Pd2Ni2Zn3 [R-3m]; MACE-MPA-0 (machine-learned potential); conventional cell volume (hexagonal axes, 21 atoms) 280.5 Å³